Computed values

| compound | symmetry | system | functional | remark | result |
|---|---|---|---|---|---|
| SrTiO3 | P4mm | interstitial Ti | r2SCAN with HSE06 band edges | further charges may be stable; By its imaginary polar vibration the perfect crystal would distort at 0 K, and these numbers are for the undistorted form | zero phonon line (hole capture at charge +3) 2.55 eV; relaxation energy (hole capture at charge +3) 0.63 eV; mean phonon energy (hole capture at charge +3) 63 meV; lower bound on the Huang Rhys factor (hole capture at charge +3) 10.0; classical barrier to nonradiative capture (hole capture at charge +3) 1.47 eV; emission peak if radiative (hole capture at charge +3) 1.92 eV |
| wurtz-stannite CdLi2S4Si | - | point defect Ag_Cd | r2SCAN with HSE06 band edges | further charges may be stable | zero phonon line (electron capture at charge 0) 2.54 eV; relaxation energy (electron capture at charge 0) 0.42 eV; mean phonon energy (electron capture at charge 0) 48 meV; lower bound on the Huang Rhys factor (electron capture at charge 0) 8.9; classical barrier to nonradiative capture (electron capture at charge 0) 2.64 eV; emission peak if radiative (electron capture at charge 0) 2.12 eV |
| C20H4F10O6 | P21/c | point defect S_F, Wyckoff 4e, x = 0.46, y = 0.09, z = 0.85 | r2SCAN+rVV10 with HSE06 band edges | - | zero phonon line (hole capture at charge -1) 2.58 eV; relaxation energy (hole capture at charge -1) 0.22 eV; mean phonon energy (hole capture at charge -1) 131 meV; classical barrier to nonradiative capture (hole capture at charge -1) 6.28 eV; emission peak if radiative (hole capture at charge -1) 2.36 eV; emission width at 300 K (hole capture at charge -1) 0.40 eV |
| BaO8P2Si | C2/m | point defect C_O, 8j site at (0.02, 0.25, 0.33) | r2SCAN with HSE06 band edges | further charges may be stable | zero phonon line (hole capture at charge -1) 3.90 eV; relaxation energy (hole capture at charge -1) 1.31 eV; mean phonon energy (hole capture at charge -1) 85 meV; lower bound on the Huang Rhys factor (hole capture at charge -1) 15.4; emission peak if radiative (hole capture at charge -1) 2.59 eV |
| Ga2O4Zn | Imma | point defect v_Zn | r2SCAN with HSE06 band edges | further charges may be stable | zero phonon line (electron capture at charge -1) 2.18 eV; relaxation energy (electron capture at charge -1) 0.92 eV; mean phonon energy (electron capture at charge -1) 55 meV; lower bound on the Huang Rhys factor (electron capture at charge -1) 16.7; classical barrier to nonradiative capture (electron capture at charge -1) 0.43 eV; emission peak if radiative (electron capture at charge -1) 1.26 eV |
| Bi2La4O9 | P1 | point defect Cl_O, Wyckoff site 1a, x = 0.17, y = 0.6, z = 0.58 | r2SCAN with HSE06 band edges | - | zero phonon line (hole capture at charge -1) 1.98 eV; relaxation energy (hole capture at charge -1) 0.69 eV; mean phonon energy (hole capture at charge -1) 46 meV; lower bound on the Huang Rhys factor (hole capture at charge -1) 15.0; classical barrier to nonradiative capture (hole capture at charge -1) 0.60 eV; emission peak if radiative (hole capture at charge -1) 1.29 eV |
| orthorhombic N2SiZn | Pna21 | point defect v_Zn | r2SCAN with HSE06 band edges | further charges may be stable | zero phonon line (electron capture at charge -1) 3.07 eV; relaxation energy (electron capture at charge -1) 0.68 eV; mean phonon energy (electron capture at charge -1) 84 meV; lower bound on the Huang Rhys factor (electron capture at charge -1) 8.0; classical barrier to nonradiative capture (electron capture at charge -1) 2.12 eV; emission peak if radiative (electron capture at charge -1) 2.39 eV |
| Al4SbAs3 | P-43m | As vacancy | r2SCAN+rVV10 with HSE06 band edges | - | zero phonon line (hole capture at charge 0) 0.78 eV; relaxation energy (hole capture at charge 0) 0.76 eV; mean phonon energy (hole capture at charge 0) 11 meV; lower bound on the Huang Rhys factor (hole capture at charge 0) 68.5; classical barrier to nonradiative capture (hole capture at charge 0) 0.00 eV |
| CsS2Tm | R-3m | point defect v_Tm | r2SCAN+rVV10 with HSE06 band edges | further charges may be stable | zero phonon line (electron capture at charge -2) 1.45 eV; relaxation energy (electron capture at charge -2) 0.50 eV; mean phonon energy (electron capture at charge -2) 21 meV; lower bound on the Huang Rhys factor (electron capture at charge -2) 24.3; classical barrier to nonradiative capture (electron capture at charge -2) 0.44 eV; emission peak if radiative (electron capture at charge -2) 0.94 eV |
| RhSF | P3m1 | F on S's site | r2SCAN+rVV10 with HSE06 band edges | - | zero phonon line (electron capture at charge +1) 1.06 eV; relaxation energy (electron capture at charge +1) 0.25 eV; mean phonon energy (electron capture at charge +1) 41 meV; lower bound on the Huang Rhys factor (electron capture at charge +1) 6.2; classical barrier to nonradiative capture (electron capture at charge +1) 0.64 eV; emission peak if radiative (electron capture at charge +1) 0.80 eV |
| orpiment (As2S3) | - | point defect v_As, Wyckoff 4e, x = 0.38, y = 0.18, z = 0.01 | r2SCAN+rVV10 with HSE06 band edges | - | zero phonon line (electron capture at charge 0) 1.37 eV; relaxation energy (electron capture at charge 0) 0.95 eV; mean phonon energy (electron capture at charge 0) 12 meV; lower bound on the Huang Rhys factor (electron capture at charge 0) 75.9; classical barrier to nonradiative capture (electron capture at charge 0) 0.05 eV |
| Al2O5Sr2 | Ima2 | point defect N_O, crystallographic site 8c, frac. coords. [0.14, 0.05, 0.49] | r2SCAN with HSE06 band edges | - | zero phonon line (electron capture at charge 0) 2.60 eV; relaxation energy (electron capture at charge 0) 1.29 eV; mean phonon energy (electron capture at charge 0) 61 meV; lower bound on the Huang Rhys factor (electron capture at charge 0) 21.1; classical barrier to nonradiative capture (electron capture at charge 0) 0.33 eV; emission peak if radiative (electron capture at charge 0) 1.31 eV |
| CdHgTe2 | Pmn21 | point defect Te_Cd | r2SCAN+rVV10 with HSE06 band edges | - | zero phonon line (electron capture at charge +1) 0.56 eV; relaxation energy (electron capture at charge +1) 0.54 eV; mean phonon energy (electron capture at charge +1) 10 meV; classical barrier to nonradiative capture (electron capture at charge +1) 0.00 eV |
| S3SeSi2 | Cm | point defect Se_S, Wyckoff site 2a, x = 0.62, y = 0, z = 0.32 | r2SCAN+rVV10 with HSE06 band edges | - | zero phonon line (electron capture at charge +1) 3.30 eV; relaxation energy (electron capture at charge +1) 0.54 eV; mean phonon energy (electron capture at charge +1) 39 meV; classical barrier to nonradiative capture (electron capture at charge +1) 3.55 eV; emission peak if radiative (electron capture at charge +1) 2.76 eV; emission width at 300 K (electron capture at charge +1) 0.43 eV |
| beta-O7Si2Y2 | C2/m | point defect v_Si | r2SCAN with HSE06 band edges | further charges may be stable | zero phonon line (hole capture at charge -4) 3.51 eV; relaxation energy (hole capture at charge -4) 0.95 eV; mean phonon energy (hole capture at charge -4) 42 meV; lower bound on the Huang Rhys factor (hole capture at charge -4) 22.6; classical barrier to nonradiative capture (hole capture at charge -4) 1.74 eV; emission peak if radiative (hole capture at charge -4) 2.56 eV |
| Hf7O16Zr | P-1 | point defect Nb_Hf, on the 2i (0.33, 0.09, 0.97) site | r2SCAN with HSE06 band edges | - | zero phonon line (hole capture at charge 0) 3.65 eV; relaxation energy (hole capture at charge 0) 0.83 eV; mean phonon energy (hole capture at charge 0) 79 meV; lower bound on the Huang Rhys factor (hole capture at charge 0) 10.4; emission peak if radiative (hole capture at charge 0) 2.83 eV |
| anatase TiO2 | I41/amd | interstitial Ag | DD-RSH-CAM | further charges may be stable | zero phonon line (hole capture at charge +1) 2.44 eV; relaxation energy (hole capture at charge +1) 1.11 eV; mean phonon energy (hole capture at charge +1) 67 meV; lower bound on the Huang Rhys factor (hole capture at charge +1) 16.5; classical barrier to nonradiative capture (hole capture at charge +1) 0.40 eV; emission peak if radiative (hole capture at charge +1) 1.33 eV |
| O11P2W2 | Pnma | point defect v_O, crystallographic site 4c, frac. coords. [0.33, 0.25, 0.52] | r2SCAN with HSE06 band edges | further charges may be stable | zero phonon line (hole capture at charge +1) 3.11 eV; relaxation energy (hole capture at charge +1) 0.83 eV; mean phonon energy (hole capture at charge +1) 107 meV; lower bound on the Huang Rhys factor (hole capture at charge +1) 7.7; classical barrier to nonradiative capture (hole capture at charge +1) 1.58 eV; emission peak if radiative (hole capture at charge +1) 2.28 eV |
| SrV2O6 | C2/m | O vacancy, site 4i at 0.02 0 0.68 | r2SCAN with HSE06 band edges | further charges may be stable; The perfect crystal gains by a distortion that a defect or a carrier set off in another calculation, so it is probably unstable at 0 K, and these numbers are for the undistorted form | zero phonon line (hole capture at charge +1) 2.16 eV; relaxation energy (hole capture at charge +1) 0.70 eV; mean phonon energy (hole capture at charge +1) 92 meV; classical barrier to nonradiative capture (hole capture at charge +1) 0.76 eV; emission peak if radiative (hole capture at charge +1) 1.46 eV; emission width at 300 K (hole capture at charge +1) 0.62 eV |
| Ba2InSbSe5 | Cmc21 | Sb on In's site | r2SCAN+rVV10 with HSE06 band edges | further charges may be stable; By its imaginary polar vibration the perfect crystal would distort at 0 K, and these numbers are for the undistorted form | zero phonon line (electron capture at charge +1) 1.02 eV; relaxation energy (electron capture at charge +1) 0.38 eV; mean phonon energy (electron capture at charge +1) 21 meV; lower bound on the Huang Rhys factor (electron capture at charge +1) 18.1; classical barrier to nonradiative capture (electron capture at charge +1) 0.28 eV; emission peak if radiative (electron capture at charge +1) 0.65 eV |
| AgAl2CuS4 | I-42m | point defect v_S | r2SCAN with HSE06 band edges | - | zero phonon line (hole capture at charge -1) 1.74 eV; relaxation energy (hole capture at charge -1) 0.32 eV; mean phonon energy (hole capture at charge -1) 32 meV; classical barrier to nonradiative capture (hole capture at charge -1) 1.55 eV; emission peak if radiative (hole capture at charge -1) 1.42 eV; emission width at 300 K (hole capture at charge -1) 0.32 eV |
| HfO8Zr3 | I-42m | point defect Hf_Zr, crystallographic site 4d, (x, y, z) = (0, 0.5, 0.25) | r2SCAN with HSE06 band edges | Its formation energy is below zero at every Fermi level, so either the crystal takes up this defect in bulk, or a competing phase that would limit it isn't listed | zero phonon line (electron capture at charge +2) 4.14 eV; relaxation energy (electron capture at charge +2) 3.46 eV; mean phonon energy (electron capture at charge +2) 68 meV; lower bound on the Huang Rhys factor (electron capture at charge +2) 50.6; classical barrier to nonradiative capture (electron capture at charge +2) 0.03 eV |
| forsterite (Mg2O4Si) | - | point defect Al_Si | r2SCAN with HSE06 band edges | further charges may be stable | zero phonon line (electron capture at charge 0) 4.61 eV; relaxation energy (electron capture at charge 0) 1.40 eV; mean phonon energy (electron capture at charge 0) 69 meV; lower bound on the Huang Rhys factor (electron capture at charge 0) 20.2; classical barrier to nonradiative capture (electron capture at charge 0) 1.84 eV; emission peak if radiative (electron capture at charge 0) 3.21 eV |
| dolomite CaMg(CO3)2 | R-3 | Li on Mg's site | r2SCAN with HSE06 band edges | further charges may be stable | zero phonon line (electron capture at charge 0) 5.33 eV; relaxation energy (electron capture at charge 0) 1.36 eV; mean phonon energy (electron capture at charge 0) 93 meV; lower bound on the Huang Rhys factor (electron capture at charge 0) 14.7; classical barrier to nonradiative capture (electron capture at charge 0) 2.89 eV; emission peak if radiative (electron capture at charge 0) 3.97 eV |
| α-Bi2Te3 | - | point defect Te_Bi | r2SCAN+rVV10 with HSE06 band edges | - | zero phonon line (electron capture at charge 0) 0.49 eV; relaxation energy (electron capture at charge 0) 0.40 eV; mean phonon energy (electron capture at charge 0) 6 meV; lower bound on the Huang Rhys factor (electron capture at charge 0) 61.3; classical barrier to nonradiative capture (electron capture at charge 0) 0.01 eV |
| α-SnSe | Pnma | In on Sn's site | r2SCAN+rVV10 with HSE06 band edges | - | zero phonon line (electron capture at charge 0) 0.72 eV; relaxation energy (electron capture at charge 0) 0.24 eV; mean phonon energy (electron capture at charge 0) 17 meV; lower bound on the Huang Rhys factor (electron capture at charge 0) 14.7; classical barrier to nonradiative capture (electron capture at charge 0) 0.23 eV; emission peak if radiative (electron capture at charge 0) 0.47 eV |
| Al2Mg2S5 | P-3m1 | point defect v_Mg | r2SCAN+rVV10 with HSE06 band edges | further charges may be stable | zero phonon line (electron capture at charge -1) 1.63 eV; relaxation energy (electron capture at charge -1) 0.59 eV; mean phonon energy (electron capture at charge -1) 42 meV; lower bound on the Huang Rhys factor (electron capture at charge -1) 14.2; classical barrier to nonradiative capture (electron capture at charge -1) 0.45 eV; emission peak if radiative (electron capture at charge -1) 1.03 eV |
| Dy2S4Zn | Pnma | point defect Zn_Dy, Wyckoff site 4a, x = 0, y = 0, z = 0 | r2SCAN with HSE06 band edges | - | zero phonon line (electron capture at charge 0) 2.64 eV; relaxation energy (electron capture at charge 0) 0.64 eV; mean phonon energy (electron capture at charge 0) 21 meV; lower bound on the Huang Rhys factor (electron capture at charge 0) 30.6; classical barrier to nonradiative capture (electron capture at charge 0) 1.57 eV; emission peak if radiative (electron capture at charge 0) 2.00 eV |
| BiO3Y3 | C2/m | point defect v_O, on the 4i (0.34, 0, 0.99) site | r2SCAN with HSE06 band edges | further charges may be stable | zero phonon line (electron capture at charge 0) 0.42 eV; relaxation energy (electron capture at charge 0) 0.38 eV; mean phonon energy (electron capture at charge 0) 28 meV; lower bound on the Huang Rhys factor (electron capture at charge 0) 13.6; classical barrier to nonradiative capture (electron capture at charge 0) 0.00 eV |
| antifluorite Na2Se | Fm-3m | point defect As_Se | r2SCAN+rVV10 with HSE06 band edges | - | zero phonon line (hole capture at charge -1) 1.88 eV; relaxation energy (hole capture at charge -1) 0.49 eV; mean phonon energy (hole capture at charge -1) 25 meV; lower bound on the Huang Rhys factor (hole capture at charge -1) 19.8; classical barrier to nonradiative capture (hole capture at charge -1) 0.99 eV; emission peak if radiative (hole capture at charge -1) 1.39 eV |
| CsMo2O8Sc | P-3m1 | point defect Zr_Sc | r2SCAN with HSE06 band edges | further charges may be stable | zero phonon line (hole capture at charge 0) 3.94 eV; relaxation energy (hole capture at charge 0) 1.05 eV; mean phonon energy (hole capture at charge 0) 94 meV; lower bound on the Huang Rhys factor (hole capture at charge 0) 11.2; classical barrier to nonradiative capture (hole capture at charge 0) 1.98 eV; emission peak if radiative (hole capture at charge 0) 2.89 eV |
| As2OSr4 | I4/mmm | point defect Fe_Sr, crystallographic site 4c, frac. coords. [0, 0.5, 0] | r2SCAN+rVV10 with HSE06 band edges | - | zero phonon line (electron capture at charge +1) 1.45 eV; relaxation energy (electron capture at charge +1) 0.51 eV; mean phonon energy (electron capture at charge +1) 25 meV; emission peak if radiative (electron capture at charge +1) 0.94 eV; emission width at 300 K (electron capture at charge +1) 0.40 eV |